{"formula": "half-Heusler CoMnTe", "case": "+1.5% axial strain in the [111] direction", "xc": "r2SCAN", "mean density of states in a window of roughly ±0.2 eV centred on E_F [states/eV per atom]": 0.433, "average band velocity magnitude at E_F [10⁵ m/s]": 4.587, "spin polarisation of the electronic states near the Fermi level [%]": 96.51, "max. atomic spin moment m_s [μ_B]": 3.864, "strain energy [meV per atom]": 1.580, "tension-positive uniaxial stress [GPa]": 2.010}
{"formula": "orthorhombic O4ScW", "sg": "Cmmm, no. 65", "case": "(010) surface, terminated by O over ScWO2", "xc": "r²SCAN+U", "outward relaxation of surface O atoms relative to the slab center [Å]": 0.00}
{"formula": "TiTaNbAl9", "sg": "Fmm2", "xc": "HSE06", "ΔE_f [eV per atom]": -0.45}
{"formula": "Sc3GaAs4", "sg": "P-43m", "xc": "r2SCAN", "density [g cm⁻³]": 3.87, "decomposition energy (negative if stable) [meV per atom]": 451, "cohesion energy [eV per atom]": 4.16}
{"formula": "RbZnNiCl6", "sg": "C2", "xc": "r²SCAN+U+rVV10", "separation of the two highest valence bands in the VBM spin channel [eV]": 0.04}
{"formula": "triclinic C14H18F2N6O6", "sg": "P-1, no. 2", "xc": "r²SCAN+rVV10", "effective hole mass at 19 degrees from the direction perpendicular to the a–c plane [m0]": 12, "m* of holes at 19° from the a-axis [m0]": 24}
{"formula": "trigonal Cd2HgSe2Te", "sg": "P3m1, no. 156", "xc": "Stillinger-Weber (force field)", "V/N [Å3/atom]": 29.6}
{"formula": "tetragonal B2V3", "sg": "P4/mbm, no. 127", "case": "Br at the B position, sublattice concentration 1/12", "xc": "AM05", "mean density of states in a window of roughly ±0.4 eV centred on E_F [states/eV per atom]": 0.413}
{"formula": "hexagonal Ga2HfTa3", "sg": "P-6m2, no. 187", "xc": "r2SCAN", "density [g cm⁻³]": 13.83, "decomposition energy (negative if stable) [meV per atom]": 118, "cohesion energy [eV per atom]": 6.25, "total density of states (TDOS) at E_F [per eV per atom]": 0.58}
{"formula": "tetragonal Ge2MoTaV2", "sg": "P4mm, no. 99", "xc": "WC", "mean density of states in a window of roughly ±0.2 eV centred on E_F [states/eV per atom]": 0.763}
{"formula": "monoclinic NpO6Rb2Tl3", "sg": "C2/m, no. 12", "xc": "HSE06", "calculated band gap E_g [eV]": 2.25}
{"formula": "orthorhombic InScSe5Sr2", "sg": "Cmc21, no. 36", "xc": "r²SCAN+rVV10", "conduction-band effective mass along a [m0]": 0.29, "electron effective mass along c [m0]": 0.56, "electron effective mass along b [m0]": 2.5}
{"formula": "RbGaCr2O8", "sg": "C2/m", "case": "Ba on Rb's site", "xc": "HSE06", "remark": "further charges may be stable", "trap level E_t − E_v (+/0) [eV]": 2.82, "trap depth E_c − E_t (+/0) [eV]": 0.94}
{"formula": "tetragonal GaMnV", "sg": "I4mm, no. 107", "xc": "r2SCAN", "elastic Debye temperature θ_D [K]": 513.0}
{"formula": "monoclinic BeNO2P", "sg": "Cc, no. 9", "case": "temperature: 300", "xc": "r2SCAN", "largest principal value of the r2SCAN BTE lattice thermal conductivity tensor at 300 K [W/(m K)]": 59.89, "r2SCAN-BTE orientationally averaged lattice thermal conductivity at 300 K in the isotopically pure limit [W/(m K)]": 52.40, "r2SCAN BTE 4ph share of heat-carrying phonon scattering at T = 300 K [%]": 7.0, "phonon mean free path at 50% cumulative lattice thermal conductivity at 300 K (BTE, r2SCAN) [nm]": 124.4, "lattice contribution to the thermal conductivity along a at 300 K (Boltzmann transport, r2SCAN functional) [W/(m K)]": 53.00, "BTE-calculated b-direction phonon thermal conductivity κ_ph at 300 K in r2SCAN [W/(m K)]": 47.36}
{"formula": "orthorhombic O9V4", "sg": "Pnma, no. 62", "xc": "r²SCAN+U", "intraband plasma frequency [eV]": 1.31, "rms Fermi velocity ⟨v_F²⟩^(1/2) [×10⁵ m/s]": 2.80, "figure of merit ρ_0λ [×10⁻¹⁶ Ω m²]": 80.6, "minimum plasma energy ħω_p [eV]": 0.06, "maximum plasma frequency [eV]": 2.27, "ρλ product along the best axis [×10⁻¹⁶ Ω m²]": 26.9}